HSE run on Hg₂MgS₃ (Cc, no. 9), +1.2% uniaxial strain along [010] finished: distance from mercury to the furthest atom in its first coordination sphere = 2.567 angstrom, strain averaged over the two transverse directions = -0.419 %